DFT results

We ran DFT-r2SCAN on monoclinic SrAg2SiSe2S2 in No. 5 and found that its effective mass of holes at 20° to the c-axis is 0.30 mₑ, its hole eff. mass (20° from bc-plane normal) is 0.39 mₑ and its hole effective mass along b is 0.73 mₑ.